Reported measurements

## ZnGa2O4 (spinel, Fd-3m, Z = 8)
Experimental results
unit-cell volume: 586.4 Å³